Simulation summary

## rhombohedral FeV3(PO4)6 in No. 146
r2SCAN+U results
energy separation between the spin-up and spin-down valence band maxima: 0.10 eV
energy separation between the spin-up and spin-down conduction band minima: 0.03 eV

## monoclinic LaTi6O12 in No. 8
r2SCAN+U results
energy separation between the spin-up and spin-down valence band maxima: 2.98 eV
energy separation between the spin-up and spin-down conduction band minima: 0.14 eV

## triclinic La5FeRe3O16 in No. 2
r2SCAN+U results
energy separation between the spin-up and spin-down valence band maxima: 0.27 eV
energy separation between the spin-up and spin-down conduction band minima: 0.05 eV

## tetragonal Mg30ZnVO32 in No. 123
r2SCAN+U results
energy separation between the spin-up and spin-down valence band maxima: 2.86 eV
energy separation between the spin-up and spin-down conduction band minima: 0.04 eV

## tetragonal CrSnF4 in No. 109
r2SCAN+U results
energy separation between the spin-up and spin-down valence band maxima: 1.83 eV
energy separation between the spin-up and spin-down conduction band minima: 0.73 eV

## monoclinic Rb3Sc2UTe6 in No. 12
r2SCAN+rVV10 results
energy separation between the spin-up and spin-down valence band maxima: 1.14 eV
energy separation between the spin-up and spin-down conduction band minima: 0.13 eV

## triclinic Sr4CuMn2O9 in No. 1
r2SCAN+U results
energy separation between the spin-up and spin-down valence band maxima: 0.37 eV
energy separation between the spin-up and spin-down conduction band minima: 0.62 eV

## triclinic C14H14B2CuN2O8S4 in No. 2
r2SCAN+rVV10 results
energy separation between the spin-up and spin-down valence band maxima: 0.91 eV
energy separation between the spin-up and spin-down conduction band minima: 0.18 eV

## orthorhombic Na2Eu(CO3)F3 in No. 61
r²SCAN results
energy separation between the spin-up and spin-down valence band maxima: 0.19 eV
energy separation between the spin-up and spin-down conduction band minima: 3.87 eV

## cubic Cs2KUCl6 in No. 225
r2SCAN+U results
energy separation between the spin-up and spin-down valence band maxima: 3.51 eV
energy separation between the spin-up and spin-down conduction band minima: 0.04 eV

## YbBO3 in R-3c
r²SCAN results
energy separation between the spin-up and spin-down valence band maxima: 0.21 eV
energy separation between the spin-up and spin-down conduction band minima: 4.82 eV

## BaZnTiF7 in P21/c
r2SCAN+U results
energy separation between the spin-up and spin-down valence band maxima: 3.16 eV
energy separation between the spin-up and spin-down conduction band minima: 0.65 eV

## CaAgRuF6 in P42nm
r²SCAN results
energy separation between the spin-up and spin-down valence band maxima: 0.40 eV
energy separation between the spin-up and spin-down conduction band minima: 1.22 eV

## triclinic Li4CuP6O18 in No. 1
r2SCAN+U results
energy separation between the spin-up and spin-down valence band maxima: 0.01 eV
energy separation between the spin-up and spin-down conduction band minima: 3.48 eV

## triclinic C32H28Br2CuN4 in No. 2
r2SCAN+rVV10 results
energy separation between the spin-up and spin-down valence band maxima: 0.29 eV
energy separation between the spin-up and spin-down conduction band minima: 1.77 eV

## DyMnO3 in P63cm
r2SCAN+U results
energy separation between the spin-up and spin-down valence band maxima: 0.45 eV
energy separation between the spin-up and spin-down conduction band minima: 0.61 eV

## monoclinic RaGdF5 in No. 15
r²SCAN results
energy separation between the spin-up and spin-down valence band maxima: 0.30 eV
energy separation between the spin-up and spin-down conduction band minima: 1.00 eV

## monoclinic K2AgP4O12 in No. 9
r²SCAN results
energy separation between the spin-up and spin-down valence band maxima: 0.29 eV
energy separation between the spin-up and spin-down conduction band minima: 3.94 eV